Calculated properties

r²SCAN predicts that Ca2NiPd4As3 (P-4m2) has a 3d-projected electron count per Ni site in the occupied bands of 8.9, an E_F-referenced center of mass of the occupied Ni 3d partial DOS of -1.63 eV, a 4d-projected electron count per Pd site in the occupied bands of 9.3, an E_F-referenced center of mass of the occupied Pd 4d partial DOS of -3.58 eV, a 4s-projected electron count per As site in the occupied bands of 1.7 and an E_F-referenced center of mass of the occupied As 4s partial DOS of -11.73 eV.
r²SCAN gives the (001) facet of SrRu2Zn2B (P4/mmm) (Sr termination above Zn) a workfunction of 2.58 eV.
r2SCANh predicts that F substituting for O (site 2 of 5) in SiO2 (Cmc21) (1 in 16) has a calculated maximum gap around the Fermi energy of 5.079 eV, a calculated gap between the highest occupied and lowest unoccupied levels of 1.227 eV, a total spin magnetic moment of the cell of 1 μB and a highest spin moment of any atom of 0.080 μB. In the lab, undoped SiO2 (amorphous, fused silica) shows a band gap of 9.0 eV (298 K).
r²SCAN gives CePdGeH (P4/nmm) a Drude plasma energy ħΩ_p of 3.32 eV, a root mean square (RMS) electron velocity on the Fermi surface of 3.53 ×10⁵ m/s, a product of resistivity and mean free path of 17.0 ×10⁻¹⁶ Ω m², a lowest plasma frequency ω_p of 2.54 eV, a largest principal value of ω_p of 3.66 eV and a resistivity–mean free path product along the best axis of 14.0 ×10⁻¹⁶ Ω m².
r2SCAN+U gives Pt4V2O9 (C2/c) a bulk modulus of 105 GPa.
r2SCAN, from the Fermi surface gives ZrS (P4/nmm) a ⟨ħω_p⟩ of 5.88 eV.
PET-OMat-S (machine-learned potential) gives Mo2Cr3Fe (R-3m) (-3% strain applied along the [11-20] axis) (remark: without LO-TO splitting) an ω_max(Γ) of 384 cm^-1.
HSE06 + SOC gives InTeS (P21/c) an undoped electrical conductivity over relaxation time along the best-conducting direction at 300 K of 0.00066 ×10¹⁸ per Ω m s, an undoped electrical conductivity over relaxation time along the best-conducting direction at 600 K of 0.17 ×10¹⁸ per Ω m s, an undoped electrical conductivity over relaxation time along the best-conducting direction at 900 K of 1.3 ×10¹⁸ per Ω m s, an undoped electrical conductivity over relaxation time along the second principal axis at 300 K of 0.00062 ×10¹⁸ per Ω m s, an undoped electrical conductivity over relaxation time along the second principal axis at 600 K of 0.15 ×10¹⁸ per Ω m s and an undoped electrical conductivity over relaxation time along the second principal axis at 900 K of 1.1 ×10¹⁸ per Ω m s.
PBEsol predicts that Cu12Ga3Ge (Fmm2) (+1% biaxial strain parallel to (100)) has a volume of 12.2 Å³ per atom.
r²SCAN gives NaGdW2O8 (I-4) an in-plane electron effective mass m*_ab of 1.7 m0 and an electron effective mass along the c axis of 16 m0.
r²SCAN predicts that a film of TaIr3 on CdTe(001) has an interface energy E_int of 1.62 J/m^2.
r2SCAN+rVV10 predicts that P-4m2 AlGaAs2(001) [zincblende (100)] on F-43m GaP(100), fit 2 has a min. cross-interface atomic distance of 2.35 angstrom.
r²SCAN predicts that Y2CoIr (Fm-3m) has a partial DOS of Y 4d states at E_F per eV and Y atom of 0.25, a partial DOS of Co 3d states at E_F per eV and Co atom of 0.13 and a partial DOS of Ir 5d states at E_F per eV and Ir atom of 0.22.
HSE06 gives Cl(O) in Cd3(AsO4)2 (P21/c) (4e site (0.12, 0.56, 0.11)) a (−/+) CTL above the VBM of 3.15 eV and a (−/+) CTL below the CBM of 0.35 eV.
r²SCAN gives K2RuW3O12 (R-3m) a volume of 15.0 Å³ per atom.
r²SCAN predicts that ordered Cs0.5Rb1.5OsO4 (P-3m1) has a largest on-site spin moment (sphere-integrated) of 0.66 μB.
r2SCAN+D3(BJ) predicts that C7H5NS5 (P-1) (-0.5% strain applied along the [100] axis) has a longest center-to-vertex distance in the S coordination polyhedron of 1.702 angstrom and a mean transverse strain ε_trans of 0.102 %.
r²SCAN gives the (103) facet of YNi5B2 (Immm) an adsorption energy of intact H2S (r²SCAN) of -1.00 eV.
r²SCAN predicts that Sn2Sb2Se5 (Pnma) has a density of 5.61 g/cm^3, a decomposition energy (negative if stable) of 20 meV/atom and a crystal binding energy relative to isolated atoms of 3.04 eV atom⁻¹.
r²SCAN gives Sr6Sn2O (P21/c) a calculated minimum direct band gap of 0.57 eV and a calculated E_g (with SOC) of 0.28 eV.
r²SCAN predicts that Cu2ZnSiS4 (Pc) has a C44 of 36.7 GPa, a C55 of 34.1 GPa, a C66 of 32.3 GPa, a C15 of 0.1 GPa, a C25 of 0.2 GPa and a C35 of -0.2 GPa.
r2SCAN+U predicts that the (001) facet of NiAl4GeO9 (P-1) has a surface energy σ of 1.51 J/m^2.
r²SCAN gives Ba3Zn2Ga2 (C2/m) a magnitude of C_Q(Ga) of 16.6 MHz and a highest-frequency Ga NQR line of 8.79 MHz.
MACE-MPA-0 (machine-learned potential) predicts that V2Cr3Fe (R-3m) has a volume of 12.2 Å³ per atom.